Computed values

Crystal & Space group & System & Theory & Remark & Result \\
\hline
monoclinic Li2Cu2TeO6 & C2/m & - & r2SCAN & - & specific heat at constant volume at 298 K 0.574 J g⁻¹ K⁻¹ \\
tetragonal Fe6Zn2C(112) surface & P4/mmm & - & r2SCAN & - & work function φ 4.82 eV \\
AgHI & C2/m & - & r2SCAN+rVV10 shifted to the HSE06 gap & - & b-axis refractive index at 589 nm 2.10; RI at 589 nm (almost normal to the bc plane) 2.11; refractive index (589 nm, 4° from c) 2.17 \\
orthorhombic ordered VW2.5Mo0.5 & Pbam & - & r2SCAN & - & plasma frequency ωp 6.20 eV; root-mean-square Fermi velocity 7.75 ×10⁵ m/s; ρλ 10.8 ×10⁻¹⁶ Ω m²; minimum plasma frequency 5.87 eV; max. plasma freq. 6.40 eV; ρλ product along the best axis 10.2 ×10⁻¹⁶ Ω m² \\
monoclinic NaY(PO4)F & C2/m & - & r2SCAN & - & magnetic moment 0.00 μ_B/atom \\
monoclinic Au2BiP2 & C2/m & - & r2SCAN & - & formation enthalpy -0.11 eV/atom \\
Al50N50 glass (at.%) & - & holes trapped by the film itself & HSE06 & this method failed its lab check in oxides; a learned potential made the glass & CTL standard deviation across sites, (+2/+1), relative to E_VBM 0.58 eV; CTL standard deviation across sites, (+1/0), relative to E_VBM 0.09 eV; CTL standard deviation across sites, (+2/0), relative to E_VBM 0.31 eV \\
tetragonal BeLi2Cl4 & I-42m & on the lattice of BeLi2Br4 & HSE06 & - & calculated bandgap energy 6.84 eV \\